First-principles data

* HfZrO4 (Pc), Mg on Hf's site next to Y on Zr's site, an ordered alloy: PBE0 (remark: the host may rearrange around Mg_Hf(0)) binding energy for Mg_Hf^{×} + Y_Zr′ → (Mg_Hf-Y_Zr)′ (positive if bound) 0.37 eV
* trigonal SrY3Pt8 intermetallic (P3m1, #156): r²SCAN electronic DOS at the Fermi energy 0.57 per eV per atom
* tetragonal cobalt nickel germanide CoNi9Ge2 (P4/mmm, #123): r²SCAN unscreened Drude plasma energy 2.83 eV, minimum unscreened plasma energy over polarizations 2.29 eV, lowest plasmon excitation energy 17.57 eV, −ε′/ε″ (633 nm) 0.55, α_s (opaque sample) 31 %, luminous transmittance T_lum for a 10 nm thin film 19 %
* orthorhombic iron telluride FeTe (Cmme, #67): r²SCAN+rVV10 Δa/a (%) per 1% ΔV/V 0.18, per cent change in b-axis length for a unit-cell volume change of 1 per cent 0.23, percent c-axis strain at 1% volumetric strain 0.59
* alpha-MoO3 (Pnma, #62), N substituting for O, multiplicity 4, Wyckoff letter c, fractional position 0.23, 0.25, 0.03: HSE (remark: further charges may be stable) (3+/1+) defect level above the top of the valence band 1.82 eV, (3+/1+) defect level below the bottom of the conduction band 1.73 eV, (1+/1-) defect level above the top of the valence band 2.21 eV, (1+/1-) defect level below the bottom of the conduction band 1.33 eV
* monoclinic B4 Cu1 Er2 O10 (P21/c, #14): r²SCAN and HSE06 optical dielectric constant 3.46, ε_ion 6.43, refractive index (RI) 1.86, n_max − n_min 0.053, reflectance R (hν < E_g) 0.090, α_e 16.3 Å³ per formula unit
* hexagonal lutetium indium sulfide LuInS2 (P63/mmc, #194): r²SCAN CBM effective mass 0.37 mₑ
* monoclinic C1 N2 Nd2 S2 (C2/m, #12): r²SCAN shifted to the HSE06 gap (remark: 4f levels left out) direct optical absorption onset E_onset at 1 μm⁻¹ 3.94 eV, theoretical excess of the optical onset over the energy gap 0.18 eV, direct optical absorption onset E_onset at 10 μm⁻¹ 4.12 eV, optical absorption coefficient for vertical transitions at a wavelength of 589 nm 0.00 per μm, η_max of an ideal 0.5 μm thick solar cell (direct transitions only) 0.1 %
* PdP3 (Im-3): r²SCAN bulk elastic modulus 115 GPa
* Mg2ZnS3 (Cc): r²SCAN B/G 2.66, longitudinal sound velocity 6.04 km/s, transverse elastic wave velocity v_t 3.02 km/s, v_m 3.39 km/s, Debye characteristic temperature 362 K, amorphous limit of the lattice thermal conductivity 0.87 W/(m K)
* monoclinic cesium copper protactinium sulfide Cs2Cu2PaS4 (C2/m, #12): r²SCAN+rVV10 magnetization M 0.00 μB per atom
* Gd (Fm-3m): r²SCAN average QTAIM atomic volume of Gd 34.8 Å3
* cubic In2Sn intermetallic (Fm-3m, #225): HSE theoretical energy band gap 0.00 eV
* SnGe3Se3Te (Amm2), +2% biaxial strain in the (100) plane, other dimensions held: LDA (remark: doubtful: the gap is so narrow that the bands may be crossed or inverted) theoretical direct band gap 0.307 eV
* cubic Bi12 O20 Si1 (I23, #197), hole transport: HSE06 with spin–orbit coupling Seebeck coefficient at 300 K and a carrier concentration of 1e+18 cm⁻³ 612 uV/K, Seebeck coefficient at 300 K and a carrier concentration of 1e+19 cm⁻³ 415 uV/K, Seebeck coefficient at 300 K and a carrier concentration of 1e+20 cm⁻³ 228 uV/K, Seebeck coefficient at 300 K and a carrier concentration of 1e+21 cm⁻³ 80 uV/K
* AlB5N4P2 (P-6m2): RPA@r²SCAN formation energy -0.07 eV/atom
* trigonal Nb2W3Mo4 intermetallic (P-3m1, #164), (0001) plane strained biaxially by -1%: PET-MAD-S 1.6 (machine-learned potential) lowest optical phonon frequency at Γ (imaginary shown as negative) 101.2 cm-1
* trigonal H2 O6 P2 Zr1 (P-3m1, #164): r²SCAN+rVV10 elastic stiffness C11 189 GPa, elastic stiffness C12 60.1 GPa, elastic stiffness C13 19.5 GPa, elastic stiffness C33 23.6 GPa, elastic stiffness C44 13.2 GPa, elastic stiffness C14 10.4 GPa
* orthorhombic Sc6Fe2Ru intermetallic (Immm, #71): r²SCAN magnetization M 0.00 μB per atom
* tetragonal Ca2 Li1 P1 Se1 (P4/mmm, #123), (001) in-plane biaxial strain of -4.5%, no out-of-plane cell relaxation: DD-r²SCANH theoretical energy band gap 2.60 eV
* monoclinic strontium copper neptunium sulfide Sr2Cu2NpS5 (C2/m, #12): r²SCAN formation energy -1.69 eV/atom
* orthorhombic B2 Ba1 Be2 O6 (Fddd, #70), CB electrons: HSE06 with spin–orbit coupling maximum S²σ/τ at 300 K 6.8 ×10¹⁰ W/(m K² s), maximum S²σ/τ at 600 K 21 ×10¹⁰ W/(m K² s), maximum S²σ/τ at 900 K 35 ×10¹⁰ W/(m K² s)
* orthorhombic Ag1 S4 Sb1 Sn1 (Imma, #74): HSE06 with spin–orbit coupling intrinsic carrier concentration at 300 K 7.3e+15 cm⁻³, intrinsic carrier concentration at 600 K 1.3e+18 cm⁻³, intrinsic carrier concentration at 900 K 9.4e+18 cm⁻³
* La2MgS4 (Pnma): r²SCAN+rVV10 elastic stiffness C11 61.9 GPa, elastic stiffness C12 47.2 GPa, elastic stiffness C13 43.5 GPa, elastic stiffness C22 90.8 GPa, elastic stiffness C23 49.7 GPa, elastic stiffness C33 94.9 GPa
* triclinic lanthanum bismuth oxide La4Bi2O9 (P1, #1): r²SCAN (remark: signs depend on the cell's orientation) Pockels tensor component r11 -5.55 pm/V, Pockels tensor component r22 -3.35 pm/V, Pockels tensor component r52 3.06 pm/V, Pockels tensor component r41 2.80 pm/V, Pockels tensor component r21 -2.52 pm/V, Pockels tensor component r61 -2.46 pm/V
* tetragonal RuCuSn4 intermetallic (I4/mcm, #140): r²SCAN shear modulus 41.4 GPa, Young modulus 109 GPa, Poisson's ratio 0.32, mass density 8.78 g/cm³, bulk modulus (K) 101 GPa, universal elastic anisotropy (A_U) 1.4
* hexagonal ScZr2Zn6 intermetallic (P6/mmm, #191): r²SCAN number of 3d electrons per scandium atom in filled states 2.2, scandium 3d band centre (filled states only, Fermi level at zero) -1.62 eV, number of 4d electrons per zirconium atom in filled states 3.6, zirconium 4d band centre (filled states only, Fermi level at zero) -1.66 eV, number of 3d electrons per zinc atom in filled states 9.9, zinc 3d band centre (filled states only, Fermi level at zero) -7.23 eV
* monoclinic O4 Ru1 Si1 (P21, #4): r²SCAN max. atomic moment 0.80 μB, volume magnetization μ_0M 0.00 T, magnitude of the spin polarization at the Fermi level 0.00 %
* monoclinic potassium iodide KI2 (C2/m, #12): r²SCAN+rVV10 CBM effective mass 0.77 mₑ
* rhombohedral magnesium tantalum nitride MgTaN2 (R-3m, #166): HSE lowest optical phonon frequency at Γ (imaginary shown as negative) 214.8 cm-1
* HfPdAgSn (F-43m): HISS lowest optical phonon frequency at Γ (imaginary shown as negative) 99.27 cm-1
* antifluorite Rh2As: r²SCAN one-dimensional rms displacement of Rh atoms at 0 K 0.033 angstrom, one-dimensional rms displacement of As atoms at 0 K 0.035 angstrom